Calculated properties

ordered Ba0.5Ca0.5O (space group Pmma) by r²SCAN (remark: doubtful: two programs disagree under PBEsol) => E_mix (ref. BaO and CaO, both P63/mmc) 174.4 meV per atom
Ag1 Al4 Se7 (space group Pmn2_1) by r2SCAN+rVV10 => EFG tensor eigenvalue Vzz for Ag 13.6 ×10²¹ V/m², ηQ(Ag) 0.34
Ga5 Pb1 Pd1 Ru5 (space group C2), close pair by HSE06 (remark: doubtful: it includes the strain energy of another functional's geometry) => E(pair) − E(isolated defects) -0.018 eV
Ge3 Ta5 Ti1 (space group R3), +0.8% biaxial strain in the (0001) plane by HISS => theoretical band gap 0.00 eV